- I-42d SiO2(110) on F-43m BeSe(110): r2SCAN+rVV10 shortest distance across 1.46 Å
- Mg3PdPt [Cmcm]: r²SCAN states at Fermi level with spin-orbit coupling 0.31 per eV per atom
- CrMnPd6 [P4/mmm, #123], Cu-for-Mn substitution, 1 in 4: r²SCAN density of states within about 0.4 eV of the Fermi level 1.080 states/eV per atom, spin polarisation near the Fermi level 22.14 %, net spin moment of the cell 28.42 μB, largest spin moment on one atom 4.337 μB
- Ba3TeO6 [P2_1/c, #14], temperature: 300: r²SCAN lattice thermal conductivity in its best direction at 300 K by the Boltzmann equation in r2SCAN 0.75 W/(m K), mean lattice thermal conductivity with one isotope of each element at 300 K by the Boltzmann equation in r2SCAN 0.67 W/(m K), share of the heat-carrying phonons' scattering that is by four-phonon collisions at 300 K by the Boltzmann equation in r2SCAN 21.0 %, free path beyond which half of the heat is carried at 300 K by the Boltzmann equation in r2SCAN 1.0 nm, lattice thermal conductivity along a at 300 K by the Boltzmann equation in r2SCAN 0.65 W/(m K), lattice thermal conductivity along b at 300 K by the Boltzmann equation in r2SCAN 0.75 W/(m K)
- CaPd4GaSn2 [R-3m, #166]: r²SCAN volume 19.0 Å³ per atom
- HgZnB4C16N16 [P-3m1]: HSE06+D3 theoretical band gap 6.44 eV
- MgCd2ZnSe4 [I-4, #82]: r2SCAN+rVV10 mean on site force constant (Mg) 102 N/m, mean on site force constant (Cd) 91 N/m, mean on site force constant (Zn) 96 N/m, mean on site force constant (Se) 123 N/m
- C5H3At2N [Fmm2, #42], on the lattice of C5H3I2N: HSE06+D3(BJ) theoretical band gap 3.28 eV
- NbCoCu4 [F-43m]: GGA-PBEsol volume 12.1 Å³ per atom
- CsFe2Sb2 [I4/mmm]: r²SCAN (remark: doubtful: the cells may differ in a second way, such as a distortion that only some of them made, so their differences needn't come from the stated change) density of states within about 0.4 eV of the Fermi level 0.627 states/eV per atom, spin polarisation near the Fermi level -34.30 %, largest spin moment on one atom 2.659 μB
- RbSrCaO6I [R3, #146], at 10 GPa: r²SCAN (remark: without LO-TO splitting) highest zone-center phonon 781 cm⁻¹
- In5N2As2Sb [Cm]: PET-MAD-S 1.6 (machine-learned potential) lowest optical phonon at the zone centre (negative if imaginary) 41.84 cm⁻¹
- tetragonal Pd4Se(110) on tetragonal Si3Ge(112) [diamond structure (110)]: r2SCAN+rVV10 (remark: this method failed a lab check: work of separation) work of separation 3.61 J/m²
- Nb3Ge on CdZnTe2(110): r²SCAN interface energy 0.89 J/m²
- filled skutterudite BaFe4P12: r²SCAN formation energy -0.43 eV per atom
- Cu2ZnSiS4 [Pc, #7], at 600 K: r²SCAN lattice thermal conductivity (a) 3.0 W/(m K), lattice thermal conductivity (b) 2.6 W/(m K), lattice thermal conductivity (c) 2.8 W/(m K)
- Tl3InTiGeO10 [P2_1/m, #11]: HSE volume 12.8 Å³ per atom
- grossular (Ca3Al2Si3O12), P-for-Si substitution, in the growth that favours it most: r2SCAN with HSE06 band edges formation energy with Fermi level in mid gap 0.10 eV
- Li3Ta7O19 [P6_3/m, #176]: HSE theoretical least direct gap 4.57 eV, theoretical band gap with spin-orbit coupling 4.33 eV, theoretical least direct gap with spin-orbit coupling 4.55 eV
- La4NiAg3 [P4/mmm, #123]: r²SCAN unscreened plasma energy of free electrons 4.46 eV, least unscreened plasma energy over polarisations 4.20 eV, lowest plasmon 10.88 eV, plasmonic quality −ε1/ε2 at 633 nm 0.15, sunlight absorbed by an opaque piece 42 %, daylight through a 10 nm film 31 %
- Y2Mg3In4 [Cmce]: r²SCAN formation energy -0.36 eV per atom
- Ga4N3P [R3m, #160], neutral P monovacancy, 32-atom cell, from the pure elements: OFR2 (remark: doubtful: it includes the strain energy of another functional's geometry) formation energy 0.72 eV
- La3BiS6 [R-3, #148]: r²SCAN lattice thermal conductivity in its best direction at 300 K by the Boltzmann equation in r2SCAN 2.69 W/(m K)
- Bi2CuMnS5 [Cmc2_1, #36]: r²SCAN field gradient Vzz (Cu) 2.44 ×10²¹ V/m², field gradient's asymmetry (Cu) 0.86, quadrupole coupling size (Cu) 13.0 MHz, highest NQR line (Cu) 7.24 MHz, field gradient Vzz (Mn) 0.67 ×10²¹ V/m², field gradient's asymmetry (Mn) 0.77